- amorphous Zn0.7Ti0.3O1.11N0.12 on monolayer MoTe2: DFT-r2SCAN (remark: a learned potential made the glass; this method failed its lab check) density of the insulating layer 4.634 g/cm3, electronic contribution to the insulator's dielectric constant 4.419